DFT results

r²SCAN+rVV10 gives a (110) slab of InAgTeSe (I212121, No. 24) (terminated by AgInSe2 over AgInTe2, from the bulk band edges) a surface electron affinity (EA) of 5.00 eV.

r²SCAN+U+rVV10 gives a (001) slab of iron(II) iodide (C2/m, No. 12) (terminated by I over Fe, from the bulk band edges) a surface electron affinity (EA) of 3.95 eV.

r²SCAN predicts that the (010) surface of Ca3MgO4 (Pmmm) (ending in Ca2O2 over CaMgO2, from the bulk band edges) has a surface electron affinity (EA) of -0.56 eV.

HSE06 predicts that a (001) slab of BaBi6O20P4 (P-1, No. 2) (terminated by Bi over O, from the bulk band edges) has a surface electron affinity (EA) of 1.82 eV.

r²SCAN predicts that the (100) surface of Zn2SnSiAs4 (I-42m) (5.7 Å film) has a surface electron affinity (EA) of 4.92 eV.

HSE06 predicts that the (010) surface of Ba2LaInTe5 (Cmc21) (ending in Te over Te, from the bulk band edges) has a surface electron affinity (EA) of 4.64 eV.

HSE06 predicts that a (001) slab of ordered BaSe0.8S0.2 (Immm, No. 71) (terminated by a half layer of BaSe over BaSe, BaSe and BaSe, from the bulk band edges) has a surface electron affinity (EA) of 2.11 eV.

HISS gives a (110) slab of AuCsSe3 (C2/c, No. 15) (11.0 Å thick) a surface electron affinity (EA) of 3.19 eV.